Within r²SCAN, AgZn2GaSe4 (silver zinc gallium selenide) [No. 121] is found to have a total spin moment of 0.00 μB/formula unit.

HfZr3N2 (hafnium zirconium nitride) [No. 164] was studied in r²SCAN (remark: the magnetic order is undecided), where its magnetic moment per formula unit equals 0.76 μB.

CdMnS2 (cadmium manganese sulfide) [No. 8] was studied in AM05, where its magnetic moment equals 0.00 μB per formula unit.

Within HSE, zinc-blende YN is found to have a total magnetic moment of 0.00 μB per formula unit.

the Fe-Co-Pt-Ni compound Fe3CoPtNi [No. 38] was studied in r²SCAN (remark: another spin order may be lower), where its total magnetic moment equals 11.32 μB per formula unit.

Within r²SCAN, TiW5Cr6 [Immm] is found to have a magnetic moment of 1.55 μB per formula unit.

Within PBEsol+SOC, UIrSi3 (uranium iridium silicide) [No. 107] (remark: doubtful; other calculations of this phase find no net moment) is found to have a net magnetic moment of 1.56 μB/formula unit.

Within r2SCAN+rVV10, Al3Si4Sb3 [No. 29] is found to have a total magnetic moment per formula unit of 0.00 μB.

Within r²SCAN, awaruite (Ni3Fe) is found to have a magnetic moment of 5.24 μB per formula unit.

LiNiC2O6 [No. 148] was studied in vdW-DF-C09 (remark: another spin order may be lower), where its net magnetic moment equals 1.0 μB/formula unit.

Cs3CoF5 [P-43m] was studied in r²SCAN, where its magnetic moment equals 3.00 μB/formula unit.

MnF3 (manganese fluoride) [No. 167] was studied in r²SCAN, where its magnetic moment equals 4.0 μB/formula unit.

Co6SiP2 [I4/mmm] was studied in r2SCAN+rVV10, where its net magnetic moment equals 0.00 μB per formula unit.

Within r²SCAN, Ni2HfTe2 (nickel hafnium telluride) [No. 62] (remark: the magnetic order is undecided) is found to have a total spin moment per formula unit of 0.00 μB.

Cr2Os3O10 (chromium osmium oxide) [No. 136] was studied in r2SCAN+U, where its net magnetic moment equals 3.17 μB per formula unit.

the Pd-Be-Tl compound Pd5Be2Tl [No. 123] was studied in r²SCAN, where its total spin moment equals 0.00 μB/formula unit.

the Nb-Ni compound NbNi5 [No. 216] was studied in r²SCAN (remark: the magnetic order is undecided), where its total magnetic moment equals 0.74 μB per formula unit.

α-GaGeTe was studied in r2SCAN+rVV10, where its total magnetic moment equals 0.00 μB/formula unit.

Within r²SCAN, SrGeTeS [P21/m] is found to have a net moment of 0.00 μB/formula unit.

NdTm3S6 (neodymium thulium sulfide) [No. 11] was studied in r²SCAN (remark: 4f moments left out), where its total magnetic moment per formula unit equals 0.00 μB.

TmPdPb [P-62m] was studied in GGA-PBE (remark: 4f moments left out), where its total magnetic moment per formula unit equals 0.00 μB.

Within r2SCAN+rVV10, Sr8Ag2P (strontium silver phosphide) [No. 12] is found to have a total magnetic moment of 0.89 μB per formula unit.

Within r2SCAN+rVV10, Ca4P2O [No. 139] is found to have a total magnetic moment of 0.00 μB per formula unit.

Within LDA, gamma′-Co4N is found to have a total spin moment of 5.88 μB/formula unit.

Cu15Mg8CrO32 (copper magnesium chromium oxide) [No. 12] was studied in r2SCAN+U (remark: the magnetic order is undecided), where its net magnetic moment equals 3.00 μB/formula unit.

LiCrPBr [No. 156] was studied in HSEsol (remark: another spin order may be lower), where its total spin moment equals 3.0 μB/formula unit.

TaNiAs [Pnma] was studied in r²SCAN, where its magnetic moment equals 0.00 μB/formula unit.

RhPd3 [Pmmn] was studied in HSEsol (remark: another spin order may be lower), where its net moment equals 2.93 μB/formula unit.

Sc6TaTe7I7 [No. 155] was studied in r2SCAN+D4 (remark: the magnetic order is undecided), where its total magnetic moment per formula unit equals 2.00 μB.

SrV2O4Se2 [No. 99] was studied in r²SCAN, where its net magnetisation per formula unit equals 0.00 μB.

Within GGA-PBE, Fe3Ge2Sb [No. 191] is found to have a magnetic moment of 0.00 μB per formula unit.

Within r2SCAN+rVV10, Na2SiTeSe2 [No. 36] is found to have a total magnetic moment of 0.00 μB/formula unit.